First-principles data

## LiTi2I6 (P-1)
r²SCAN+U+rVV10 shifted to the HSE06 gap results
calculated optical absorption onset relative to E$_{g}$: 0.13 eV
E$_{onset}$ (direct absorption, α = 10/μm): 3.02 eV
direct-transition absorption coefficient α(589 nm): 3.9 per μm
photovoltaic efficiency limit of a 0.5 μm film from direct optical transitions: 21.8 %

## Li$_{3}$Y$_{2}$ScTe$_{6}$ (No. 12)
r²SCAN+rVV10 shifted to the HSE06 gap results
calculated optical absorption onset relative to E$_{g}$: 0.85 eV
E$_{onset}$ (direct absorption, α = 10/μm): 2.47 eV
direct-transition absorption coefficient α(589 nm): 0.00 per μm
photovoltaic efficiency limit of a 0.5 μm film from direct optical transitions: 9.2 %